- strontium bismuth oxide (SrBi2O6) in P-31m: PBEsol unit cell volume (9 atoms) 144.2 Å³, volume per atom 16.02 Å³
- Ba2MgTe2Cl2 in I4/mmm: BLYP unit cell volume 546.4 Å³, number of atoms in the cell 14
- LiMgBN2 in P4/nmm: HSE06+D3 unit cell volume 128.4 Å³, number of atoms in the cell 10
- lanthanum ruthenium cobalt boride (LaRuCoB2) in I-4m2: vdW-DF unit cell volume (10 atoms) 152.4 Å³, volume per atom 15.24 Å³
- 1T-ZrS2 in P-3m1: optB88-vdW unit cell volume (3 atoms) 68.70 Å³
- platinum nickel germanide (PtNiGe2) in P2_1/m: PBEsol unit cell volume 117.6 Å³, number of atoms in the cell 8
- Mo2NiAl3 in R-3m: r2SCAN+rVV10 unit cell volume (hexagonal axes) 245.8 Å³, number of formula units Z 3
- lithium rhodium sulfide (LiRhS2) in P-3m1: PET-MAD-S 1.6+D3(BJ) (machine-learned potential) unit cell volume 61.25 Å³, number of formula units Z 1
- scheelite-type CaMoO4 in I41/a: PBEsol unit cell volume (24 atoms) 305.9 Å³
- Mg2Cd4Se4TeS in Cm: PBEsol unit cell volume 669.9 Å³, number of formula units Z 2, volume per atom 27.91 Å³
- intermetallic CaCu2Sn2 in C2/m: BLYP unit cell volume 232.1 Å³, number of formula units Z 2
- InAl4P3As2 in Imm2: PBEsol unit cell volume 446.7 Å³, number of formula units Z 2
- CrO(SO4) in C2/c: r2SCAN+U unit cell volume (28 atoms) 311.4 Å³
- GaGe in P63/mmc: PBEsol unit cell volume 79.21 Å³, number of formula units Z 2
- magnesium bismuth oxide (MgBi4O8) in P-1: HISS unit cell volume 194.9 Å³, number of formula units Z 1
- rubidium metaarsenite in I-4: r2SCAN unit cell volume (32 atoms) 674.2 Å³, volume per atom 21.07 Å³
- nickel fluoride (Ni2F5) in C2/c: r2SCAN unit cell volume 296.3 Å³, number of formula units Z 4
- barium nickel silicide (BaNiSi2) in P2_1/m: PBEsol unit cell volume (Z = 2) 156.9 Å³
- Ag4In3SbO4S4 in I4mm: SevenNet-0 (machine-learned potential) unit cell volume 540.2 Å³, number of atoms in the cell 32
- HfNbN2 in C2/m: PET-MAD-S 1.6 (machine-learned potential) unit cell volume 181.3 Å³, number of atoms in the cell 16, volume per atom 11.33 Å³
- zinc telluride in Pnma: PBEsol (remark: doubtful: the cell may not be fully relaxed) unit cell volume 257.5 Å³, number of formula units Z 4
- CuAg3Br4Cl4 in C2/m: HSE06+D3(BJ) (remark: doubtful) unit cell volume (24 atoms) 596.5 Å³, volume per atom 24.86 Å³
- tin silicide (SnSi7) in C2/m: r2SCAN unit cell volume 694.1 Å³, number of formula units Z 4, volume per atom 21.69 Å³
- Ge2SbBiTe5 in P3m1: rev-vdW-DF2 unit cell volume 276.0 Å³, number of atoms in the cell 9, volume per atom 30.66 Å³